Computed values

At the DFT (PBEsol) level, BeMgCd₂Te₄ (P4̄2m) (-1.6% biaxial strain in the (001) plane) shows a theoretical E_g^dir of 1.509 eV.